V2Cu5Pd intermetallic [No. 21] | r2SCAN meta-GGA (remark: not the ground state; doubtful: the cell and its end members may not have kept one structure) | mixing energy relative to VPd3 and VCu3 in the I4/mmm structure -38.44 meV per atom